{"compound": "rhombohedral InS2Tl", "space_group": "R-3m", "method": "DFT-r2SCAN", "electron mass (in the ab plane) [m_e]": 0.33, "electron mass (along c) [m_e]": 0.20}
{"compound": "hexagonal Gd3HgIn2Mg3", "space_group": "P-62m", "system": "155Gd Mössbauer spectrum", "method": "DFT-r2SCAN", "isomer shift against a source in SmPd3 (Gd) [mm/s]": 0.43}
{"compound": "monoclinic Am5LaN6", "space_group": "C2/m", "method": "DFT-r2SCAN", "states at the Fermi level per eV per atom of its element (La 5d)": 0.17, "states at the Fermi level per eV per atom of its element (La 4f)": 0.031, "states at the Fermi level per eV per atom of its element (Am 6d)": 0.19, "states at the Fermi level per eV per atom of its element (Am 5f)": 1.45, "states at the Fermi level per eV per atom of its element (N 2p)": 0.14}
{"compound": "chalcopyrite BeSiN2", "space_group": "I-42d", "system": "Si on N's site, in the growth that favours it most", "method": "r2SCAN with HSE06 band edges", "formation energy with Fermi level in mid gap [eV]": 6.72}
{"compound": "CeMn2Ge2", "space_group": "I4/mmm", "method": "DFT-r2SCAN", "electrons per atom (filled shells, Ge 4s)": 1.4, "band centre from the Fermi level (filled shells, Ge 4s) [eV]": -9.01, "electrons per atom (filled shells, Ge 4p)": 3.2, "band centre from the Fermi level (filled shells, Ge 4p) [eV]": -2.92}
{"compound": "rhombohedral CoCr2MnO6", "space_group": "R3", "method": "r2SCAN+U", "site moments (Co) [μB]": -2.53, "site moments (Mn) [μB]": 2.75}
{"compound": "monoclinic O2Si", "space_group": "Cc", "system": "electrons", "method": "r2SCAN + SOC", "highest power factor over relaxation time (300 K) [×10¹⁰ W/(m K² s)]": 3.1, "highest power factor over relaxation time (600 K) [×10¹⁰ W/(m K² s)]": 8.8, "highest power factor over relaxation time (900 K) [×10¹⁰ W/(m K² s)]": 16}
{"compound": "tetragonal BrCl5Cs2Pb", "space_group": "I4mm", "method": "PBEsol+D3", "mean electron effective mass [m_e]": 0.37}
{"compound": "orthorhombic Mg2Pd3Ti", "space_group": "Cmmm", "method": "DFT-r2SCAN", "field gradient Vzz (Ti) [×10²¹ V/m²]": 0.33, "field gradient's asymmetry (Ti)": 0.20, "quadrupole coupling size (Ti) [MHz]": 1.98, "highest NQR line (Ti) [MHz]": 0.422}
{"compound": "trigonal BaCu2LaSi2", "space_group": "P-3m1", "method": "DFT-r2SCAN", "absorption of a small sphere in water (400 to 700 nm) [μm²/μm³]": 23, "absorption of a small sphere in water (700 to 1350 nm) [μm²/μm³]": 5.8}
{"compound": "tetragonal HfMn4Ta3", "space_group": "P4/mmm", "method": "DFT-r2SCAN", "formation energy [eV/atom]": -0.1}
{"compound": "MgHgZn2Te4", "space_group": "Cm", "method": "DFT-PBEsol", "elastic Debye temperature [K]": 180.0}
{"compound": "Li2CrO4", "space_group": "Fd-3m", "method": "DFT-r2SCAN", "net magnetic moment [μB/atom]": 0.0}
{"compound": "rhombohedral BaBr8Cd3", "space_group": "R-3m", "method": "r2SCAN+rVV10", "energy above hull [meV/atom]": 86, "cohesive energy [eV/atom]": 2.85, "density [g/cm³]": 4.84}
{"compound": "rhombohedral CaSSeSr", "space_group": "R3m", "system": "T = 600 K", "method": "r2SCAN+rVV10", "lattice thermal conductivity [W/(m K)]": 3.4, "isotopically pure lattice thermal conductivity [W/(m K)]": 3.5, "lattice thermal conductivity in 100 nm grains [W/(m K)]": 2.7, "lattice thermal diffusivity [mm²/s]": 2.2, "isochoric heat capacity [MJ/(m³ K)]": 1.54, "heat capacity weighted anharmonic linewidth percent of frequency": 2.3}
{"compound": "Fr3As2Br9", "space_group": "P-3m1", "method": "r2SCAN+rVV10", "hole mass (in the ab plane) [m_e]": 2.7, "hole mass (along c) [m_e]": 0.58}